DFT-r2SCAN predicts that Ag₃In₂MgY₃ (space group Amm2, no. 38) has a Drude plasma energy ħΩ_p of 3.67 eV, an RMS Fermi velocity of 4.34 ×10⁵ m/s, a product of electrical resistivity ρ and carrier mean free path λ of 17.4 ×10⁻¹⁶ Ω m², a smallest principal plasma frequency of 2.73 eV, a maximum plasma frequency of 5.05 eV and a ρ × λ (best axis) of 9.74 ×10⁻¹⁶ Ω m².
DFT-r2SCAN gives Bi₄CaPd₆ (space group P6̄m2, no. 187) a Drude plasma energy ħΩ_p of 4.02 eV, an RMS Fermi velocity of 5.55 ×10⁵ m/s, a product of electrical resistivity ρ and carrier mean free path λ of 17.9 ×10⁻¹⁶ Ω m², a smallest principal plasma frequency of 3.72 eV, a maximum plasma frequency of 4.55 eV and a ρ × λ (best axis) of 14.6 ×10⁻¹⁶ Ω m².
DFT-r2SCAN gives La2NiGe3 (space group P6/mmm) a Drude plasma energy ħΩ_p of 2.67 eV, an RMS Fermi velocity of 3.87 ×10⁵ m/s, a product of electrical resistivity ρ and carrier mean free path λ of 27.7 ×10⁻¹⁶ Ω m², a smallest principal plasma frequency of 2.60 eV, a maximum plasma frequency of 2.82 eV and a ρ × λ (best axis) of 24.0 ×10⁻¹⁶ Ω m².
DFT-r2SCAN gives Al₆FeNi₅ (space group Cmmm, no. 65) a Drude plasma energy ħΩ_p of 5.71 eV, an RMS Fermi velocity of 6.39 ×10⁵ m/s, a product of electrical resistivity ρ and carrier mean free path λ of 10.0 ×10⁻¹⁶ Ω m², a smallest principal plasma frequency of 5.53 eV, a maximum plasma frequency of 5.95 eV and a ρ × λ (best axis) of 9.28 ×10⁻¹⁶ Ω m².
DFT-r2SCAN gives LaRu2Ga2 (space group I4/mmm) a Drude plasma energy ħΩ_p of 3.60 eV, an RMS Fermi velocity of 2.92 ×10⁵ m/s, a product of electrical resistivity ρ and carrier mean free path λ of 13.7 ×10⁻¹⁶ Ω m², a smallest principal plasma frequency of 2.86 eV, a maximum plasma frequency of 4.75 eV and a ρ × λ (best axis) of 9.02 ×10⁻¹⁶ Ω m².
DFT-r2SCAN predicts that B20 cobalt monosilicide has a Drude plasma energy ħΩ_p of 0.88 eV, an RMS Fermi velocity of 1.49 ×10⁵ m/s and a product of electrical resistivity ρ and carrier mean free path λ of 114 ×10⁻¹⁶ Ω m².
DFT-r2SCAN predicts that FeMn₄Nb (space group F4̄3m, no. 216) has a Drude plasma energy ħΩ_p of 2.29 eV, an RMS Fermi velocity of 1.99 ×10⁵ m/s and a product of electrical resistivity ρ and carrier mean free path λ of 19.7 ×10⁻¹⁶ Ω m².
DFT-r2SCAN gives Hf₄Ir₂Mn (space group R3̄m, no. 166) a Drude plasma energy ħΩ_p of 4.32 eV, an RMS Fermi velocity of 4.95 ×10⁵ m/s, a product of electrical resistivity ρ and carrier mean free path λ of 13.8 ×10⁻¹⁶ Ω m², a smallest principal plasma frequency of 4.13 eV, a maximum plasma frequency of 4.42 eV and a ρ × λ (best axis) of 12.9 ×10⁻¹⁶ Ω m².
DFT-r2SCAN gives Ir₂Ni₆Si (space group C2/m, no. 12) a Drude plasma energy ħΩ_p of 3.91 eV, an RMS Fermi velocity of 2.79 ×10⁵ m/s, a product of electrical resistivity ρ and carrier mean free path λ of 11.0 ×10⁻¹⁶ Ω m², a smallest principal plasma frequency of 3.51 eV, a maximum plasma frequency of 4.33 eV and a ρ × λ (best axis) of 9.66 ×10⁻¹⁶ Ω m².
r2SCAN+rVV10 predicts that AgCuPSe₄ (space group I4̄, no. 82) has a Drude plasma energy ħΩ_p of 1.91 eV, an RMS Fermi velocity of 1.89 ×10⁵ m/s, a product of electrical resistivity ρ and carrier mean free path λ of 28.5 ×10⁻¹⁶ Ω m², a smallest principal plasma frequency of 1.66 eV, a maximum plasma frequency of 2.03 eV and a ρ × λ (best axis) of 26.8 ×10⁻¹⁶ Ω m².
DFT-r2SCAN gives As₂LiPdSr (space group I4̄m2, no. 119) a Drude plasma energy ħΩ_p of 4.03 eV, an RMS Fermi velocity of 6.84 ×10⁵ m/s, a product of electrical resistivity ρ and carrier mean free path λ of 21.0 ×10⁻¹⁶ Ω m², a smallest principal plasma frequency of 3.96 eV, a maximum plasma frequency of 4.06 eV and a ρ × λ (best axis) of 20.7 ×10⁻¹⁶ Ω m².
DFT-r2SCAN gives Co₂In₄Sc₅ (space group Pbam, no. 55) a Drude plasma energy ħΩ_p of 2.65 eV, an RMS Fermi velocity of 3.34 ×10⁵ m/s, a product of electrical resistivity ρ and carrier mean free path λ of 25.6 ×10⁻¹⁶ Ω m², a smallest principal plasma frequency of 1.67 eV, a maximum plasma frequency of 3.54 eV and a ρ × λ (best axis) of 16.9 ×10⁻¹⁶ Ω m².
DFT-r2SCAN gives Ni₄Sn₁₂Y (space group Im3̄, no. 204) a Drude plasma energy ħΩ_p of 3.23 eV, an RMS Fermi velocity of 5.29 ×10⁵ m/s and a product of electrical resistivity ρ and carrier mean free path λ of 26.2 ×10⁻¹⁶ Ω m².
DFT-r2SCAN gives AsCuPd (space group I4mm, no. 107) a Drude plasma energy ħΩ_p of 6.74 eV, an RMS Fermi velocity of 8.13 ×10⁵ m/s, a product of electrical resistivity ρ and carrier mean free path λ of 9.17 ×10⁻¹⁶ Ω m², a smallest principal plasma frequency of 6.34 eV, a maximum plasma frequency of 6.93 eV and a ρ × λ (best axis) of 8.84 ×10⁻¹⁶ Ω m².
DFT-r2SCAN gives Au₄InZn₂ (space group R3̄m, no. 166) a Drude plasma energy ħΩ_p of 7.35 eV, an RMS Fermi velocity of 12.0 ×10⁵ m/s, a product of electrical resistivity ρ and carrier mean free path λ of 11.3 ×10⁻¹⁶ Ω m², a smallest principal plasma frequency of 6.54 eV, a maximum plasma frequency of 7.73 eV and a ρ × λ (best axis) of 10.4 ×10⁻¹⁶ Ω m².
r2SCAN+rVV10 predicts that ILa₂Ru₂ (space group P6₃/mmc, no. 194) has a Drude plasma energy ħΩ_p of 1.85 eV, an RMS Fermi velocity of 3.55 ×10⁵ m/s, a product of electrical resistivity ρ and carrier mean free path λ of 57.2 ×10⁻¹⁶ Ω m², a smallest principal plasma frequency of 0.54 eV, a maximum plasma frequency of 2.23 eV and a ρ × λ (best axis) of 39.9 ×10⁻¹⁶ Ω m².
r2SCAN+rVV10 predicts that InPSr₃ (space group C2/m, no. 12) has a Drude plasma energy ħΩ_p of 1.52 eV, an RMS Fermi velocity of 3.08 ×10⁵ m/s, a product of electrical resistivity ρ and carrier mean free path λ of 72.1 ×10⁻¹⁶ Ω m², a smallest principal plasma frequency of 0.50 eV, a maximum plasma frequency of 2.41 eV and a ρ × λ (best axis) of 30.7 ×10⁻¹⁶ Ω m².
DFT-r2SCAN predicts that Au₃LaNi₂ (space group Imm2, no. 44) has a Drude plasma energy ħΩ_p of 2.03 eV, an RMS Fermi velocity of 3.36 ×10⁵ m/s, a product of electrical resistivity ρ and carrier mean free path λ of 42.5 ×10⁻¹⁶ Ω m², a smallest principal plasma frequency of 1.79 eV, a maximum plasma frequency of 2.18 eV and a ρ × λ (best axis) of 37.6 ×10⁻¹⁶ Ω m².
DFT-r2SCAN predicts that CCrGaMn₂ (space group P4/mmm, no. 123) has a Drude plasma energy ħΩ_p of 2.64 eV, an RMS Fermi velocity of 2.95 ×10⁵ m/s, a product of electrical resistivity ρ and carrier mean free path λ of 21.8 ×10⁻¹⁶ Ω m², a smallest principal plasma frequency of 2.54 eV, a maximum plasma frequency of 2.84 eV and a ρ × λ (best axis) of 18.8 ×10⁻¹⁶ Ω m².
DFT-r2SCAN predicts that Pt₃RhSb₈ (space group R3̄, no. 148) has a Drude plasma energy ħΩ_p of 3.17 eV, an RMS Fermi velocity of 5.92 ×10⁵ m/s, a product of electrical resistivity ρ and carrier mean free path λ of 31.0 ×10⁻¹⁶ Ω m², a smallest principal plasma frequency of 3.10 eV, a maximum plasma frequency of 3.30 eV and a ρ × λ (best axis) of 28.8 ×10⁻¹⁶ Ω m².
r2SCAN+rVV10 gives NbNi₂S₃ (space group P2₁/m, no. 11) a Drude plasma energy ħΩ_p of 1.88 eV, an RMS Fermi velocity of 2.09 ×10⁵ m/s, a product of electrical resistivity ρ and carrier mean free path λ of 32.4 ×10⁻¹⁶ Ω m², a smallest principal plasma frequency of 0.90 eV, a maximum plasma frequency of 2.84 eV and a ρ × λ (best axis) of 15.5 ×10⁻¹⁶ Ω m².
DFT-r2SCAN predicts that ScAl3 (space group P63/mmc) has a Drude plasma energy ħΩ_p of 5.04 eV, an RMS Fermi velocity of 6.32 ×10⁵ m/s, a product of electrical resistivity ρ and carrier mean free path λ of 12.8 ×10⁻¹⁶ Ω m², a smallest principal plasma frequency of 5.03 eV, a maximum plasma frequency of 5.07 eV and a ρ × λ (best axis) of 12.3 ×10⁻¹⁶ Ω m².
DFT-r2SCAN predicts that CaGe₆Ni₄ (space group I4̄2m, no. 121) has a Drude plasma energy ħΩ_p of 3.73 eV, an RMS Fermi velocity of 4.34 ×10⁵ m/s, a product of electrical resistivity ρ and carrier mean free path λ of 16.6 ×10⁻¹⁶ Ω m², a smallest principal plasma frequency of 3.55 eV, a maximum plasma frequency of 3.82 eV and a ρ × λ (best axis) of 16.1 ×10⁻¹⁶ Ω m².
DFT-r2SCAN gives BaGa₉Rh₂ (space group P6/mmm, no. 191) a Drude plasma energy ħΩ_p of 3.31 eV, an RMS Fermi velocity of 7.40 ×10⁵ m/s, a product of electrical resistivity ρ and carrier mean free path λ of 34.1 ×10⁻¹⁶ Ω m², a smallest principal plasma frequency of 3.09 eV, a maximum plasma frequency of 3.71 eV and a ρ × λ (best axis) of 28.3 ×10⁻¹⁶ Ω m².